Ti2IrO6 [P42/mnm]; r2SCAN meta-GGA; unit-cell volume 190.1 Å³; number of atoms in the cell 18
EuBi3 [P4/mmm]; DFT (PBEsol); volume of the unit cell 119.2 Å³; number of atoms in the cell 4; volume per atom 29.81 Å³
RbK2Cu3P2 [R-3m]; r2SCAN+rVV10; cell volume (hexagonal axes) 553.6 Å³; number of atoms in the cell 24
CF4 [C2/c]; DFT-LDA; volume of the unit cell 218.1 Å³; number of formula units Z 4